formula, symmetry, system, method, binding energy of one added C atom [eV], volume that one added C atom takes up [Å³], change of the cell's net moment with one C atom added [μB]
Pd₈Ag₂As, "P4/mmm, #123", C in an interstitial position (Cᵢ), r2SCAN, -0.02, 8.2, 0.00